Task: estimate the N12 result for Pt6Ni2Al (C2/m, No. 12).
Answer: magnetic moment per formula unit 0.88 μB